First-principles data

| crystal | space group | theory | result |
|---|---|---|---|
| RuCuBe2 | P4/mmm | DFT-r2SCAN | volume of the conventional unit cell (4 atoms) 41.04 Å³; volume per atom 10.26 Å³ |
| Pt5Fe | #65 | DFT-PBEsol | unit-cell volume (Z = 2) 174.6 Å³ |
| V6WPd | Fmmm | r2SCAN+rVV10 | conventional cell volume 433.7 Å³; number of atoms in the cell 32 |
| AlB2-type ScB2 | P6/mmm | DFT (LDA) | volume of the conventional unit cell 28.80 Å³; number of atoms in the cell 3; volume per atom 9.599 Å³ |